crystal	symmetry	method	compression modulus [GPa]
Mn17Fe12	I-43m	r²SCAN	95
VRuRhIr	Pmmm	r²SCAN	311
SrPdGe2Si	I4mm	r²SCAN	85
Fr2PtF5	P4/mmm	PET-MAD-S 1.6 (machine-learned potential)	30
MnBeB3	Pmn21	r²SCAN	238
Sr2Ir3PtGa4	P-4m2	r²SCAN	123
V3Ag	Cmmm	HSE06	167
Rb2CuCl4	Cmce	r²SCAN+rVV10	21